With r²SCAN, we obtain for the (100) surface of GdAl in Pbcm (ending in Al over Gd) a half the trace of the surface stress tensor (tensile positive) of 0.6 N/m. With r²SCAN, we obtain for Ti2In2N(10-11) in R-3m, no. 166 (terminated by a half-occupied layer of N over Ti) a half the trace of the surface stress tensor (tensile positive) of 0.6 N/m. With r²SCAN, we obtain for NbRhP(001) in Pnma, no. 62 (terminated by Nb over P) a half the trace of the surface stress tensor (tensile positive) of 2.6 N/m. With r²SCAN, we obtain for the (100) surface of Y6MgIn5 in Cmmm (ending in Y6MgIn5 over Y6MgIn5) a half the trace of the surface stress tensor (tensile positive) of 1.2 N/m. Calculations on Ba2Bi2O2S3(001) in C2/m, no. 12 (terminated by a half-occupied layer of S over Bi) with r²SCAN+rVV10 yield a half the trace of the surface stress tensor (tensile positive) of -0.1 N/m. With r²SCAN, we obtain for SrCaCuGeSi2(111) in Fmmm, no. 69 (terminated by CuSi over SrCa) a half the trace of the surface stress tensor (tensile positive) of 0.1 N/m. With r²SCAN, we obtain for SrIrPdGaSn(100) in P4/nmm, no. 129 (terminated by SrIrPdGaSn over SrIrPdGaSn) a half the trace of the surface stress tensor (tensile positive) of 1.6 N/m. Calculations on cementite-type Co3C(010) (terminated by Co over CoC) with r²SCAN yield a half the trace of the surface stress tensor (tensile positive) of 1.2 N/m. With r²SCAN+rVV10, we obtain for TlDyTe2(0001) in R-3m, no. 166 (terminated by a half-occupied layer of Tl over Te) (remark: 4f levels left out) a half the trace of the surface stress tensor (tensile positive) of 0.2 N/m. With r²SCAN, we obtain for VGe2(0001) in P6222, no. 180 (terminated by VGe2 over VGe2) a half the trace of the surface stress tensor (tensile positive) of 1.2 N/m. Calculations on the (100) surface of Nb3In in Pm-3n (ending in half a plane of Nb over Nb2In) with r²SCAN yield a half the trace of the surface stress tensor (tensile positive) of 2.3 N/m. Calculations on Ce2NiB10(201) in Pbam, no. 55 (terminated by 2 B over B) with r²SCAN yield a half the trace of the surface stress tensor (tensile positive) of 1.4 N/m.